Simulation summary

Calculations on SrAg3O4 (Pm-3n) with DFT-r2SCAN yield a rigidity modulus of 33.9 GPa, a modulus of elasticity in tension of 93.5 GPa, a Poisson ratio (ν) of 0.38, a density of 7.09 g cm⁻³, a bulk modulus (K) of 129 GPa and an AU of 0.03.
With DFT-r2SCAN, we obtain for Ba2Cu2F12Ga (P-1, triclinic) a vib. free energy (50 K) of 47 meV/atom, a vib. free energy (100 K) of 45 meV/atom, a vib. free energy (200 K) of 31 meV/atom, a vib. free energy (298 K) of 9 meV/atom, a vib. free energy (600 K) of -100 meV/atom and a vib. free energy (1000 K) of -303 meV/atom.